## LaPtSn (space group P63mc)
r²SCAN results
cell volume (6 atoms): 150.8 Å³

## LaYO3 (space group P3m1)
LDA results
cell volume (Z = 1): 71.12 Å³

## TiGe2 (space group P6222)
HSE06 results
conventional cell volume: 140.5 Å³
number of atoms in the cell: 9

## Y5CoAg4 (space group P4/mmm)
PET-OMat-S (machine-learned potential) results
unit cell volume: 230.5 Å³
number of formula units Z: 1

## Sc2O2Se (space group I4/mmm)
MACE-MPA-0 (machine-learned potential) results
unit-cell volume: 149.0 Å³
number of formula units Z: 2

## Co2Si3 (space group P-3m1)
PET-OMat-S (machine-learned potential) results
volume of the conventional unit cell (Z = 1): 59.91 Å³
volume per atom: 11.98 Å³

## Rb2OsBrCl6 (space group P-1)
r2SCAN+rVV10 results
cell volume V (Z = 1): 296.5 Å³

## TaPt (space group Pmma)
BEEF-vdW results
unit cell volume (Z = 2): 66.49 Å³

## Ba3FeWN5 (space group C2/c)
r²SCAN results
unit cell volume (Z = 8): 1482 Å³
volume per atom: 18.53 Å³

## CsH2I (space group Pmmn)
r2SCAN+D3(BJ) results
unit cell volume: 245.1 Å³
number of atoms in the cell: 8

## KAg2Cu3P2 (space group R-3m)
r2SCAN+rVV10 results
volume of the unit cell (hexagonal axes): 433.8 Å³
number of formula units Z: 3
volume per atom: 18.07 Å³

## YAl2BN4 (space group Pm)
SevenNet-0 (machine-learned potential) results
cell volume (8 atoms): 98.36 Å³

## SrCaPt2Ga4 (space group Amm2)
r²SCAN results
unit-cell volume: 328.8 Å³
number of atoms in the cell: 16
volume per atom: 20.55 Å³

## Pt3B (space group Pnma)
SevenNet-0 (machine-learned potential) results
volume of the unit cell (Z = 4): 219.6 Å³

## Tl2O (space group R-3m)
r2SCAN+rVV10 results
cell volume (hexagonal axes, Z = 6): 406.8 Å³

## Nb8Fe (space group I4/mmm)
PBEsol results
volume of the conventional unit cell: 299.3 Å³
number of atoms in the cell: 18